DFT results

Compound	Symmetry	Method	Result	experiment
Tl4TeO5	No. 1	DFT-HSE06	calculated lowest direct bandgap 1.97 eV	-
Rb2Pt	Fm-3m	DFT-HSE06	calculated lowest direct bandgap 2.36 eV	-
α-LiAlO2	R-3m	r2SCANh	calculated lowest direct bandgap 8.62 eV; ρ 3.45 g/cm^3	density = 3.41 g/cm³ (α)
Y2HTe2	No. 187	r2SCAN+rVV10	calculated lowest direct bandgap 0.32 eV	-